* Cs2LiPO4 (Cmc21): r2SCAN (remark: signs depend on the cell's orientation) Pockels coefficient (r33) 2.48 pm/V, Pockels coefficient (r13) -2.36 pm/V, Pockels coefficient (r51) -2.12 pm/V, Pockels coefficient (r42) 0.47 pm/V, Pockels coefficient (r23) 0.16 pm/V
* Ag2O3 (Fdd2): r2SCAN (remark: signs depend on the cell's orientation) Pockels coefficient (r33) -4.27 pm/V, Pockels coefficient (r51) -1.98 pm/V, Pockels coefficient (r42) 1.61 pm/V, Pockels coefficient (r23) 1.35 pm/V, Pockels coefficient (r13) -1.17 pm/V
* TiP2S6 (Fdd2): r²SCAN and r²SCAN+rVV10 (remark: signs depend on the cell's orientation) Pockels coefficient (r23) 9.17 pm/V, Pockels coefficient (r33) -8.52 pm/V, Pockels coefficient (r42) 6.60 pm/V, Pockels coefficient (r13) 4.91 pm/V, Pockels coefficient (r51) 1.76 pm/V
* La2GeMoO8 (I-4): r2SCAN (remark: signs depend on the cell's orientation) Pockels coefficient (r41) -3.62 pm/V, Pockels coefficient (r63) -2.99 pm/V, Pockels coefficient (r51) -0.60 pm/V, Pockels coefficient (r13) -0.37 pm/V
* ordered Mg0.5Cd0.5Se (Cm): r²SCAN and r²SCAN+rVV10 (remark: signs depend on the cell's orientation) Pockels coefficient (r21) -1.07 pm/V, Pockels coefficient (r51) 0.94 pm/V, Pockels coefficient (r33) 0.90 pm/V, Pockels coefficient (r13) 0.80 pm/V
* ordered BaSe1.5S0.5 (P1): r²SCAN and r²SCAN+rVV10 (remark: signs depend on the cell's orientation) Pockels coefficient (r51) 0.40 pm/V, Pockels coefficient (r61) 0.39 pm/V, Pockels coefficient (r23) 0.36 pm/V, Pockels coefficient (r53) -0.33 pm/V, Pockels coefficient (r21) -0.32 pm/V, Pockels coefficient (r42) -0.28 pm/V
* GaYS3 (Ama2): r²SCAN and r²SCAN+rVV10 (remark: signs depend on the cell's orientation) Pockels coefficient (r33) 3.48 pm/V, Pockels coefficient (r23) -2.40 pm/V, Pockels coefficient (r13) -1.55 pm/V, Pockels coefficient (r51) -1.31 pm/V, Pockels coefficient (r42) -0.77 pm/V
* Mo2WSe4S2 (P3m1): r²SCAN and r²SCAN+rVV10 (remark: signs depend on the cell's orientation) Pockels coefficient (r33) -0.77 pm/V, Pockels coefficient (r22) 0.25 pm/V, Pockels coefficient (r51) 0.15 pm/V, Pockels coefficient (r13) 0.04 pm/V
* Mg3InGaO6 (R3m): r2SCAN (remark: signs depend on the cell's orientation) Pockels coefficient (r33) 1.48 pm/V, Pockels coefficient (r22) 0.17 pm/V, Pockels coefficient (r51) -0.13 pm/V, Pockels coefficient (r13) 0.10 pm/V
* FeNbSb half-Heusler: r2SCAN (remark: signs depend on the cell's orientation) Pockels coefficient (r41) -2.09 pm/V
* Al(OH)3 (P212121): r2SCAN (remark: signs depend on the cell's orientation) Pockels coefficient (r41) 0.30 pm/V, Pockels coefficient (r63) -0.26 pm/V, Pockels coefficient (r52) 0.24 pm/V
* Zr6O11 (Pmm2): r2SCAN (remark: signs depend on the cell's orientation) Pockels coefficient (r51) 11.9 pm/V, Pockels coefficient (r42) 4.97 pm/V, Pockels coefficient (r23) -1.92 pm/V, Pockels coefficient (r13) 1.46 pm/V, Pockels coefficient (r33) -1.10 pm/V